Calculated properties

Calculations on cubic HfPdZnIn in F$\bar{4}$3m, no. 216 with r2SCAN meta-GGA yield an average Bader volume of Hf of 14.7 Å^3, an average Bader volume of Pd of 20.8 Å^3, an average Bader volume of Zn of 16.1 Å^3 and an average Bader volume of In of 18.4 Å^3.

Calculations on Ba2ScSbO6 in Fm-3m with r2SCAN meta-GGA yield a 1D u$_{rms}$(Ba) at 298 K of 0.072 Å, a 1D u$_{rms}$(Sc) at 298 K of 0.060 Å, a 1D u$_{rms}$(Sb) at 298 K of 0.048 Å and a 1D u$_{rms}$(O) at 298 K of 0.081 Å.

Calculations on tetragonal Y$_{3}$FePt$_{12}$ in P4/mmm, no. 123 with r2SCAN meta-GGA yield a largest sphere-integrated spin magnetisation of 3.64 μ_B.

With BEEF-vdW, we obtain for orthorhombic Fe$_{2}$Pt$_{2}$Ni$_{3}$ in Cmmm, no. 65 a near-Fermi-level density of states (DOS, window half-width ≈ 0.2 eV) of 1.083 states/eV per atom, a degree of spin polarisation around E$_{F}$ of -57.18 % and a largest single-site spin moment (m$_{max}$) of 2.657 μ_B.

Calculations on tetragonal KH$_{2}$PO$_{4}$ in I$\bar{4}$2d, no. 122 with r2SCAN meta-GGA yield a valence-band separation E$_{v1}$ − E$_{v2}$ of 0.00 eV.

With PET-OMat-S (machine-learned potential), we obtain for trigonal Ni$_{2}$Au$_{4}$Cu$_{3}$Sn$_{3}$ in P3m1, no. 156 a c$_{11}$ of 115.3 GPa, a c$_{12}$ of 108.3 GPa, a c$_{13}$ of 81.04 GPa, a c$_{33}$ of 69.52 GPa and a c$_{44}$ of 10.13 GPa.

When AlF3 (R-3c) is measured, the band gap is 11.0 eV (approximate value). Calculations on t-AlF$_{3}$ with HSE06 hybrid DFT yield a computed energy band gap of 10.0 eV.

Calculations on tetragonal Mg$_{5}$Au$_{4}$In in P4/mmm, no. 123 with r2SCAN meta-GGA yield an elastic stiffness C11 of 99.5 GPa, an elastic stiffness C12 of 64.6 GPa, an elastic stiffness C13 of 64.8 GPa, an elastic stiffness C33 of 85.8 GPa, an elastic stiffness C44 of 34.1 GPa and an elastic stiffness C66 of 49.1 GPa.

Calculations on Ni3Pt2 in Fdd2 with HSE06 hybrid DFT yield a computed energy band gap of 0.0 eV.

With r2SCAN meta-GGA, we obtain for triclinic Ag$_{4}$Au$_{7}$Ga in P$\bar{1}$, no. 2 a mean Bader effective charge Q$_{B}$ of Ag of 0.23 e, a mean Bader effective charge Q$_{B}$ of Au of -0.23 e and a mean Bader effective charge Q$_{B}$ of Ga of 0.69 e.

With the study of adsorption in HSE06+D4 (starting from r2SCAN+rVV10's structures), we obtain for the orthorhombic ZrGeTe$_{3}$ (001) surface in Pnma, no. 62 a HSE06-D4 adsorption energy of CO of -0.22 eV.

With r2SCAN meta-GGA, we obtain for trigonal Ag$_{5}$Pb$_{2}$O$_{6}$ in P$\bar{3}$1m, no. 162 a partial DOS of Ag 4d states at E$_{F}$ per eV and Ag atom of 0.023, a partial DOS of Pb 6s states at E$_{F}$ per eV and Pb atom of 0.12, a partial DOS of Pb 6p states at E$_{F}$ per eV and Pb atom of 0.012 and a partial DOS of O 2p states at E$_{F}$ per eV and O atom of 0.093.

With r2SCAN+rVV10, we obtain for orthorhombic Tl$_{2}$AgCdBr$_{5}$ in Cmc2$_{1}$, no. 36 a mean Bader effective charge Q$_{B}$ of Tl of 0.69 e, a mean Bader effective charge Q$_{B}$ of Ag of 0.47 e, a mean Bader effective charge Q$_{B}$ of Cd of 1.09 e and a mean Bader effective charge Q$_{B}$ of Br of -0.59 e.

Calculations on HoCrO4Br in P-1 with r2SCAN+U (remark: 4f moments left out) yield a magnetic moment of 0.0 Bohr magnetons per atom.

Calculations on tetragonal Mg$_{4}$Pd$_{5}$Au in P4/mmm, no. 123 with r2SCAN meta-GGA yield a first-neighbor distance r(Mg–Pd) of 2.68 Å and a first-neighbor distance r(Pd–Au) of 2.79 Å.

With r2SCAN meta-GGA, we obtain for hexagonal V$_{4}$GaGeN$_{2}$ in P$\bar{6}$m2, no. 187 a ratio of absorption cross-section to particle volume for a small sphere suspended in water at wavelengths of 400 to 700 nm of 16 μm²/μm³ and a ratio of absorption cross-section to particle volume for a small sphere suspended in water at wavelengths of 700 to 1350 nm of 5.0 μm²/μm³.

With r2SCAN meta-GGA, we obtain for orthorhombic PtGe$_{4}$ in Ccce, no. 68 a first-neighbor distance r(Pt–Ge) of 2.57 Å.

Calculations on orthorhombic FeCoSi in Pnma, no. 62 with r2SCAN meta-GGA (remark: doubtful: it relaxed to a cell whose proportions differ from the given one's by over 8%) yield a near-Fermi-level density of states (DOS, window half-width ≈ 0.4 eV) of 0.417 states/eV per atom, a degree of spin polarisation around E$_{F}$ of -47.18 % and a largest single-site spin moment (m$_{max}$) of 2.683 μ_B.

With r2SCAN meta-GGA, we obtain for orthorhombic Ce$_{2}$PdS$_{4}$ in Fdd2, no. 43 a band gap pressure coefficient of 20.0 meV/GPa, a computed band-gap deformation potential dE_g/d ln V of -1.40 eV, a computed volume deformation potential of the minimum direct band gap of -1.41 eV, a d ln μ/d ln V of the magnetic moment μ of 17.8 and a bulk modulus under hydrostatic loading of 70.1 GPa.

With r2SCAN meta-GGA, we obtain for hexagonal Sm$_{3}$MnGaS$_{7}$ in P6$_{3}$, no. 173 a largest local spin moment inside an atomic sphere, neglecting 4f moments of 4.20 μ_B, an average spin splitting in the highest 1 eV of occupied states of 0.019 eV, a mean spin-splitting energy over the first 1 eV of the unoccupied bands of 0.021 eV and a stabilization energy of the best altermagnetic state over the best competing magnetic state of 0.1 meV per magnetic atom.

With r2SCAN meta-GGA, we obtain for tetragonal CaCoPN in P4/nmm, no. 129 an unscreened free-electron (Drude) plasma energy of 2.83 eV, a smallest principal Drude plasma energy ħω_p of 2.39 eV, a lowest plasmon frequency of 17.55 eV, a total solar absorptance of an opaque surface of 68 %, a daylight transmittance of a 10 nm film of 53 % and a hyperbolic bandwidth of 0.00 eV.

With r2SCAN with spin–orbit coupling, we obtain for free carriers (electrons) in monoclinic AgGaOS in P2$_{1}$/c, no. 14 a S at carrier concentration 1e+18 cm⁻³ and T = 300 K of -349 uV/K, a S at carrier concentration 1e+19 cm⁻³ and T = 300 K of -164 uV/K and a S at carrier concentration 1e+20 cm⁻³ and T = 300 K of -46 uV/K.

With r2SCAN meta-GGA, we obtain for rhombohedral Ti$_{16}$C$_{5}$N$_{3}$ in R$\bar{3}$m, no. 166 a shear modulus of 60 GPa and a modulus of elasticity of 158 GPa.

With r2SCAN meta-GGA, we obtain for YScPd in Pnma an EPC constant λ of 0.46, a share of the total EPC constant due to the three lowest-frequency phonon branches of 24 %, a superconducting critical temperature T$_{c}$ of 0.49 K, an anisotropic superconducting transition temperature of 0.49 K, a critical temperature T$_{c}$ estimated with McMillan's equation of 0.59 K and a Tc (Allen-Dynes) of 0.60 K.